Simulation summary

Task: estimate the PBEsol result for CsCl-type RhAl.
Answer: unit cell volume 26.51 Å³ and number of formula units Z 1

Q: What does PBEsol give for monoclinic NbMnO4 (space group #13) (remark: not the ground state)?
A: The unit cell volume (Z = 2) is 127.5 Å³.

Q: What does r2SCAN give for monoclinic RhCu2Se2S (space group #12)?
A: The unit cell volume is 439.4 Å³ and the number of formula units Z is 4.

Task: estimate the r2SCAN result for orthorhombic PbYK (space group #62).
Answer: unit cell volume 433.3 Å³ and number of formula units Z 4

Task: estimate the SevenNet-l3i5 (machine-learned potential) result for triclinic KBr3 (space group #2).
Answer: unit cell volume 339.2 Å³, number of atoms in the cell 8 and volume per atom 42.40 Å³

Q: What does r2SCAN give for monoclinic Ir2Sr3O7 (space group #13)?
A: The unit cell volume (Z = 2) is 317.8 Å³.

Q: What does MACE-MPA-0 (machine-learned potential) give for orthorhombic TaCa2ScO6 (space group #25)?
A: The unit cell volume is 136.1 Å³, the number of atoms in the cell is 10 and the volume per atom is 13.61 Å³.

Task: estimate the HSE06+D3(BJ) result for monoclinic TaPt3TeSe7 (space group #6).
Answer: unit cell volume (12 atoms) 248.9 Å³ and volume per atom 20.74 Å³

Q: What does LDA give for tetragonal InB2AlN4 (space group #115)?
A: The unit cell volume is 70.30 Å³, the number of atoms in the cell is 8 and the volume per atom is 8.787 Å³.

Task: estimate the r2SCAN0 result for wurtzite MgTe.
Answer: unit cell volume 133.1 Å³ and number of atoms in the cell 4

Q: What does r2SCAN give for orthorhombic TiGeO4 (space group #65)?
A: The unit cell volume is 118.6 Å³ and the number of formula units Z is 2.

Q: What does r2SCAN give for NaMg4V3O12 (space group I-42d)?
A: The unit cell volume is 904.8 Å³, the number of atoms in the cell is 80 and the volume per atom is 11.31 Å³.